Simulation summary

According to SevenNet-l3i5 (machine-learned potential), CdZnSi2Sb3P in P1 has a volume of the conventional unit cell of 214.8 Å³ and a number of formula units Z of 1.
At the r²SCAN+rVV10 level, YCs3Sb2O6 in P-3m1 shows a unit cell volume (Z = 1) of 260.5 Å³.
According to r²SCAN+rVV10, MgB2O4 in C2/c has a cell volume (28 atoms) of 267.4 Å³.
At the DFT (r2SCAN) level, Ba2Ir2S5 in P-1 shows a cell volume V of 1860 Å³ and a number of formula units Z of 8.